DFT-PBEsol run on Sc2TaNbO8 (Immm) finished: volume of the unit cell = 283.3 Å³, number of formula units Z = 2
DFT (r2SCAN) run on rock-salt LaAs (Fm-3m) finished: conventional cell volume = 238.5 Å³, number of atoms in the cell = 8
r2SCAN+U+rVV10 run on K3Co2Cl8 (P-1) finished: unit-cell volume (Z = 1) = 356.3 Å³
PET-OMat-S (machine-learned potential) run on Ho2O2Te (P-3m1) finished: cell volume (5 atoms) = 94.50 Å³
DFT (LDA) run on TiSnSeTe3 (P3m1) finished: unit cell volume (Z = 1) = 152.8 Å³, volume per atom = 25.47 Å³
DFT (LDA) run on CdZn4S4Se (I-4m2) finished: volume of the unit cell (20 atoms) = 407.2 Å³, volume per atom = 20.36 Å³
DFT-PBEsol run on cubic BaZrO3 (Pm-3m) finished: unit cell volume = 73.36 Å³, number of atoms in the cell = 5, volume per atom = 14.67 Å³
PBE+D3(BJ) run on ZnGa2S4 (R-3m) finished: cell volume (hexagonal axes, Z = 3) = 421.8 Å³, volume per atom = 20.08 Å³
DFT (r2SCAN) run on Sr2CuO2Br (R-3m) finished: conventional cell volume (hexagonal axes) = 403.0 Å³, number of atoms in the cell = 18
PET-OMAD-S (machine-learned potential) run on SrZn2PSb (P3m1) finished: cell volume = 115.1 Å³, number of atoms in the cell = 5
DFT (r2SCAN) run on MnFe3B2 (Fmm2) finished: unit cell volume = 224.2 Å³, number of atoms in the cell = 24
WC run on SiSO (I212121) finished: unit-cell volume = 214.1 Å³, number of atoms in the cell = 12, volume per atom = 17.84 Å³
DFT (r2SCAN) run on LiNi8Ga3O16 (C2) finished: cell volume = 544.9 Å³, number of formula units Z = 2, volume per atom = 9.730 Å³
optB88-vdW run on RhNiCu (P3m1) finished: cell volume (Z = 1) = 37.55 Å³
DFT (r2SCAN) run on MgIrIn (Pmmm) finished: unit-cell volume (3 atoms) = 61.32 Å³
r2SCAN+D3(BJ) run on Hf2PtTe6 (R-3) finished: unit cell volume (hexagonal axes, Z = 3) = 810.3 Å³
DFT-PBE run on Mo3Al (Immm) finished: unit-cell volume = 124.4 Å³, number of atoms in the cell = 8
DFT (r2SCAN) run on BaRh4Sn6 (P-6m2) finished: conventional cell volume (Z = 1) = 229.6 Å³, volume per atom = 20.87 Å³
DFT (r2SCAN) run on inverse Heusler Mn2CoSi finished: unit cell volume (16 atoms) = 179.2 Å³, volume per atom = 11.20 Å³
DFT-PBEsol run on Cu4O3 (I41/amd) (remark: doubtful) finished: unit cell volume = 328.6 Å³, number of formula units Z = 4
DFT (r2SCAN) run on LuMgAlC2 (P3m1) finished: unit cell volume (5 atoms) = 65.00 Å³, volume per atom = 13.00 Å³
r2SCAN+rVV10 run on Cs2Hg3Te4 (Pbcn) finished: unit cell volume (36 atoms) = 1359 Å³
DFT (r2SCAN) run on Os2B3 (P63/mmc) finished: unit-cell volume = 95.60 Å³, number of atoms in the cell = 10
DFT (LDA) run on NaBiO3 (R-3c) finished: conventional cell volume (hexagonal axes) = 392.3 Å³, number of atoms in the cell = 30